DFT results

* LiPtSb (P63mc): r²SCAN width of the hyperbolic range of photon energy 0.00 eV, chroma C* 23, lightness L* 81, redness a* -5, yellowness b* 22, least plasma energy over polarisations 5.80 eV
* Os2HfSn (Fm-3m): r²SCAN density 16.84 g/cm³, energy above competing phases 64 meV/atom, cohesive energy 6.79 eV/atom
* Cs2NaInF6 (Fm-3m): r2SCAN+rVV10 lowest optical vibration at Γ 79 cm⁻¹, highest vibration at Γ, with the longitudinal shift 487 cm⁻¹
* AgSnF5 (I-4): r2SCAN+rVV10 energy of formation -2.26 eV/atom
* K2ReH9 (P-62m): r²SCAN net moment 0.00 μB/atom
* fluorite-type NiSi2: r²SCAN lowest optical phonon at the zone centre (negative if imaginary) 318.3 cm⁻¹, electron-phonon coupling constant λ 0.269, electrons' mean free path at 300 K 14.27 nm
* Tl2Ta3S6 (R32): r2SCAN+rVV10 energy of formation -1.12 eV/atom
* zinc-blende LiI: r2SCAN+rVV10 largest coupling of a longitudinal thickness vibration 2.0 %, largest longitudinal piezoelectric strain coefficient 9.7 pC/N, largest longitudinal piezoelectric stress coefficient 0.16 C/m², largest longitudinal piezoelectric voltage coefficient 218.3 mV m/N, hydrostatic piezoelectric coefficient 0.0 pC/N, largest piezoelectric shear coefficient 16.7 pC/N
* LaTe2 (Pnma): PBE density 6.72 g/cm³, energy above competing phases 130 meV/atom, cohesive energy 4.29 eV/atom, states at Fermi level 0.97 per eV per atom; vs experiment: LaTe2 (Fe2As structure, P4/nmm): density 6.82 g/cm³
* ordered Mg0.5Zn0.5Se (P3m1): LDA energy of formation -0.93 eV/atom
* Zn3FeTe4 (P-4m2): r²SCAN energy of formation -0.41 eV/atom
* MoTc3Al2B4 (Pmm2): LDA depth of absorption at 30.4 nm by TDDFT 16.2 nm, depth of absorption at 58.4 nm by TDDFT 7.4 nm, reflectance at 30.4 nm by TDDFT 0.72 %, reflectance at 58.4 nm by TDDFT 33.3 %